Simulation summary

magnesium germanide MgGe$_{2}$ in R$\bar{3}$m by DFT-r2SCAN → density of states within about 0.2 eV of the Fermi level 0.234 states/eV per atom, mean Fermi velocity 7.608 10⁵ m/s, shear modulus (Hill average) 32.46 GPa, Young's modulus (Hill average) 82.36 GPa, elastic constant C11 115.4 GPa, elastic constant C12 28.89 GPa